At the r2SCAN+rVV10 level, P-3m1 BaMg2Bi2(0001) on P42/nmc ZrO2(001) shows a work of separation of 0.88 J/m², a shortest distance across of 2.00 Å and an interface dipole of 0.08 eV. According to evGW0@PBEsol, ordered Mg0.5Zn0.5S [R-3m, rhombohedral] has a computed band gap of 3.49 eV.